First-principles data

compound, space group, system, method, remark, result
ordered Zr0.75Ti0.25N(10-11), "P-3m1, No. 164", -, DFT-r2SCAN, -, workfunction 3.19 eV
Sr4Se3S, R-3m, interstitial H, r²SCAN+rVV10 with HSE06 band edges, -, (+1/-1) level relative to the valence band maximum 1.75 eV; (+1/-1) level's depth below the conduction band minimum 1.34 eV
Pb7SnTe8, Fm-3m, at 300 K, r²SCAN+rVV10, -, cubic force at classical thermal amplitudes (% of harmonic) 26; four-phonon percentage of the total scattering rate of heat-carrying phonons 21
F5V2, "C2/c, No. 15", -, DFT-r2SCAN, -, atomic volume 12.4 Å³/atom
Li2MgSe2, "P42/nmc, No. 137", -, a fit to the RPA's screening (on r²SCAN's bands), -, range-separation parameter 1.14 Å⁻¹
NaAlGe, P63mc, temperature: 300, "Boltzmann equation in PET-MAD, on a structure that the potential relaxed and DFT didn't", -, "off-diagonal fraction κOD/κL at room temperature (phonon Boltzmann transport, MLFF) 3.25 %; τ_4ph⁻¹/τ_tot⁻¹ for heat-carrying phonons at room temperature (machine-learned potential, Boltzmann equation) 5.8 %; cutoff MFP giving half of the total lattice thermal conductivity at room temperature by the BTE with a machine-learned force field 20.5 nm; lattice contribution to the a-axis thermal conductivity at room temperature (MLFF + BTE) 5.41 W m⁻¹ K⁻¹; MLIP-BTE κl ∥ b at room temperature 5.41 W m⁻¹ K⁻¹; lattice thermal conductivity along [001] at room temperature obtained by solving the BTE with MLIP force constants 5.39 W m⁻¹ K⁻¹"
alpha-CuNb2O6(010), -, "terminated by half a layer of Cu over O, O, Nb, O, O, Nb, O, O and Cu, from the bulk band edges", DFT-r2SCAN, -, surface ionization potential 6.82 eV
Al4Ba4Ge3Si, "P-6m2, No. 187", spin-orbit: if heavy, r²SCAN with the coupling to phonons, -, "electronic heat capacity coefficient calculated with r2SCAN, after any correction for spin-orbit interaction 37.30 mJ/(mol K²)"
FeGaNbOs, "F-43m, No. 216", -, DFT-r2SCAN, -, net magnetic moment μ 0.00 μB per atom
Ca2FeNiO6, "C2/m, No. 12", -, DFT-HSE06, -, computed energy gap for one spin direction 2.43 eV
NaBaP, P-62m, at 600 K, r²SCAN+rVV10, -, Λ_median of heat-carrying phonons 14 nm; median vg of heat-carrying phonons 2.3 km/s; median lifetime of heat-carrying phonons 6.2 ps
CeNp3O8, "Cmmm, No. 65", 237Np nuclear gamma resonance (NGR) spectrum, DFT-r2SCAN, -, ⟨δ⟩ relative to NpAl2 -5 mm/s
CsHg2, "Imma, No. 74", -, PET-OMat-S (machine-learned potential), doubtful: it relaxed to a cell whose proportions differ from the given one's by over 8%; without LO-TO splitting, highest phonon wavenumber at q = 0 (without LO–TO splitting) 61 cm^-1
NbPS, "Immm, No. 71", -, PET-MAD-S 1.6 (machine-learned potential), -, lowest zone-centre optic mode frequency (negative when imaginary) 147.1 cm^-1
Sc3MgCo2, P4/mmm, -, DFT-r2SCAN, -, net magnetic moment μ 0.18 μB per atom
CrCuNi3, "C2/c, No. 15", -, DFT-r2SCAN, -, E_f 0.07 eV atom⁻¹